First-principles data

[r2SCAN meta-GGA] K2TeCl4 (I4/mmm, no. 139): total magnetic moment per atom = 0.00 μB/atom
[r2SCAN meta-GGA] jervisite (ScNaSi2O6): total magnetic moment per atom = 0.00 μB/atom
[r2SCAN+U] Co3O7P (R3m, no. 160): total magnetic moment per atom = 0.00 μB/atom
[optB86b-vdW] PdCuTe3 (R3m, no. 160): total magnetic moment per atom = 0.00 μB/atom
[HSE06 hybrid DFT] MgSrGe2O6 (C2/c, no. 15): total magnetic moment per atom = 0.00 μB/atom
[HSE06 hybrid DFT] Cd2As3I (C2/c, no. 15): total magnetic moment per atom = 0.00 μB/atom
[r2SCAN meta-GGA] Ag3AsSe4 (I-43m, no. 217): total magnetic moment per atom = 0.00 μB/atom
[r2SCAN+rVV10] InGeTe3 (P-31m): total magnetic moment per atom = 0.00 μB/atom